LaRhGa [C2/m] by r²SCAN => unit cell volume (Z = 4) 257.6 Å³